First-principles data

When tetragonal silver copper aluminum telluride (AgCu₂AlTe₄) [I-42m] is calculated with MACE-MPA-0 (machine-learned potential), the elastic constant C44 is 14.55 GPa and the Poisson's ratio (Hill average) is 0.384. We ran r2SCAN+rVV10 with HSE06 band edges on I4/mmm Sr₄As₂O(001) deposited on Pn-3m SiC₂N₄(100) and found that its valence offset (film less substrate) is 3.15 eV and its conduction offset (film less substrate) is -0.665 eV. We ran r²SCAN on orthorhombic terbium molybdenum boride (TbMoB₄) [Pbam] and found that its volume is 10.6 Å³/atom. We ran r2SCAN + spin-orbit coupling on tetragonal Zr-Fe-Zn compound Zr₂FeZn [P4/mmm] and found that its magnetic anisotropy constant is 0.13 MJ/m³ and its spin magnetisation is 0.07 T. We ran r2SCAN+rVV10 on monoclinic barium thorium titanium sulfide (Ba₂ThTiS₆) [C2/m] and found that its field gradient Vzz (Ba) is -4.59 ×10²¹ V/m², its field gradient's asymmetry (Ba) is 0.74, its quadrupole coupling size (Ba) is 26.2 MHz, its highest NQR line (Ba) is 14.2 MHz, its field gradient Vzz (Th) is 6.16 ×10²¹ V/m² and its field gradient's asymmetry (Th) is 0.73. We ran r2SCAN+rVV10 with HSE06 band edges on an aluminum-on-gallium antisite defect (AlGa) in tetragonal silver gallium aluminum telluride (Ag₂GaAlTe₄) [I-4] (under the most favorable growth conditions for the defect) and found that its formation energy with Fermi level in mid gap is 0.00 eV. When triclinic manganese vanadium sulfide (MnVS₃) [P-1] is calculated with r²SCAN, the bulk modulus is 59 GPa. We ran r2SCAN+rVV10 on monoclinic indium bismuth selenide (In₃BiSe) [P2₁/m] and found that its electrons per atom (filled shells, In 5s) is 1.3, its band centre from the Fermi level (filled shells, In 5s) is -4.96 eV, its electrons per atom (filled shells, In 5p) is 1.6, its electrons per atom (filled shells, Bi 6s) is 1.7, its band centre from the Fermi level (filled shells, Bi 6s) is -10.86 eV and its electrons per atom (filled shells, Bi 6p) is 3.2. When a silicon self-interstitial (Siᵢ) in antifluorite Mg₂Si (under the most favorable growth conditions for the defect) is calculated with r2SCAN with HSE06 band edges (remark: further charges may be stable), the formation energy with Fermi level in mid gap is 2.27 eV. We ran PBEsol on tetragonal W-Al compound W₄Al₃ [I4/mmm] and found that its density of states within about 0.2 eV of the Fermi level is 0.497 states/eV per atom, its shear modulus (Hill average) is 111.0 GPa, its Young's modulus (Hill average) is 283.7 GPa, its elastic constant C11 is 326.6 GPa, its elastic constant C12 is 162.6 GPa and its elastic constant C13 is 152.4 GPa. When monoclinic Ba₂GeS₄ [P2₁/m] is calculated with r2SCAN+rVV10 and r2SCAN, the hole Frohlich coupling is 3.32, the hole polaron binding is 85 meV and the mean longitudinal polar phonon is 23 meV. We ran r²SCAN on orthorhombic Y-Cu-Zn compound Y₂Cu₃Zn [Fmmm] and found that its mean Bader basin volume (Y) is 16.0 Å³, its mean Bader basin volume (Cu) is 20.1 Å³ and its mean Bader basin volume (Zn) is 20.2 Å³. We ran r²SCAN on the (110) surface of TiW2MnFe5Al3 [I-4m2] (no spin) (remark: may be polar) and found that its surface energy is 3.84 J/m2. When orthorhombic CuSiO₃ [Pmma] ((001) plane strained biaxially by -1.6%) is calculated with rev-vdW-DF2 (remark: not the ground state; doubtful: the gap is so narrow that the bands may be inverted), the hole mass (harmonic mean over directions) is 2.236 m_e. When CaAuO2 [C2/m] (on the lattice of SrAuO2) is calculated with PBEsol, the lowest optical phonon at the zone centre (negative if imaginary) is 47.44 cm⁻¹. We ran r²SCAN on tetragonal Sr-Rh-Zn-Ga compound Sr₂Rh₄ZnGa₃ [P-4m2] and found that its mean Bader charge (Sr) is 1.40 e, its mean Bader charge (Rh) is -0.92 e, its mean Bader charge (Zn) is 0.19 e and its mean Bader charge (Ga) is 0.23 e. When oxygen-site chlorine (ClO) in monoclinic indium titanium oxide (In₂Ti₂O₇) [C2/m] (Wyckoff 8j, x = 0.23, y = 0.17, z = 0.21) is calculated with r2SCAN with HSE06 band edges (remark: further charges may be stable), the zero phonon line (hole capture at charge 0) is 3.79 eV, the relaxation energy (hole capture at charge 0) is 0.80 eV, the mean phonon energy (hole capture at charge 0) is 90 meV, the lower bound on the Huang Rhys factor (hole capture at charge 0) is 8.9, the classical barrier to nonradiative capture (hole capture at charge 0) is 2.81 eV and the emission peak if radiative (hole capture at charge 0) is 2.99 eV. We ran r2SCAN+D3(BJ) on rhombohedral ZrSHCl [R3m] (+2.4% axial strain along [1-100] at fixed cross-section) and found that its lowest optical phonon at the zone centre (negative if imaginary) is 177.4 cm⁻¹. When tetragonal NaBa₄CuC₂O₁₀ [I-42m] is calculated with PBEsol, the lowest optical phonon at the zone centre (negative if imaginary) is 32.95 cm⁻¹, the mean electronic relative permittivity is 3.817, the long-wavelength refractive index (mean over directions) is 1.954 and the birefringence (extraordinary less ordinary index) is -0.074. When orthorhombic Ag₂CdGeS₂Se₂ [Fmm2] is calculated with HSE06, the formation energy is -0.42 eV/atom. We ran HSE06 on W on Al's site in amorphous MgAl2O4 (mean over sites) (remark: this method missed its lab check; a learned potential made the glass) and found that its vertical level above valence band (charge +1 to +2) is 1.38 eV, its vertical level below conduction band (charge +1 to +2) is 3.79 eV, its vertical level above valence band (charge 0 to +1) is 2.14 eV, its vertical level below conduction band (charge 0 to +1) is 3.03 eV, its vertical level above valence band (charge -1 to 0) is 2.92 eV and its vertical level below conduction band (charge -1 to 0) is 2.26 eV. When rhombohedral lanthanum technetium oxide (La₆TcO₁₂) [R-3] is calculated with HSE06, the sizes of the largest moments within atomic spheres (Tc) is 0.57 μB. When MgCdTe2 [P-4m2] is calculated with HSE06, the static dielectric constant is 8.7. We ran r2SCAN and r2SCAN+rVV10 on orthorhombic SiSeS [Ima2] and found that its largest Pockels coefficient is 0.57 pm/V, its largest n3r is 4.26 pm/V and its largest n3r over the permittivity along the field is 1.03 pm/V. When monoclinic Y₂O₂(O₂) [C2/m] is calculated with r²SCAN, the hole mass (along b) is 1.5 m_e, the hole mass (at 3° from a) is 1.7 m_e and the hole mass (at 3° from the normal to the ab plane) is 7.3 m_e. We ran PBEsol+DMFT on calcium-site titanium (TiCa) in cubic calcium aluminum oxide (Ca₄Al₆O₁₃) [I-43m] (1/8 substitution) and found that its largest lasting moment of a d shell in the paramagnet is 1.967 μB and its largest instantaneous moment of a d shell is 2.060 μB. We ran r²SCAN on cubic hafnium silicide (Hf₃Si) [Pm-3n] and found that its states at Fermi level with spin-orbit coupling is 1.10 per eV per atom and its cohesive energy with spin-orbit coupling is 5.92 eV/atom. We ran HISS+SOC on a (10-10)-oriented surface of hexagonal titanium niobium silicide (TiNbSi) [P-62m] (17.6-Å-thick slab) and found that its calculated band gap is 0.00 eV. We ran r2SCAN+rVV10 on a Fm-3m PbSe(110)/Fddd Ag₂SeO₄(011) junction and found that its work of separation is 1.05 J/m², its shortest distance across is 2.62 Å and its interface dipole is -0.799 eV. We ran PBEsol on cubic ordered Hf₀.₅Zr₀.₅Co₂ [F-43m] and found that its lowest optical phonon at the zone centre (negative if imaginary) is 109.7 cm⁻¹. We ran r²SCAN on monoclinic copper nickel vanadium oxide (CuNiV₂O₇) [P2₁/c] and found that its shear modulus is 50 GPa and its Young's modulus is 129 GPa. When Sc2Se2Te [Immm] is calculated with PBEsol (remark: without LO-TO splitting), the highest zone-center phonon is 253 cm-1.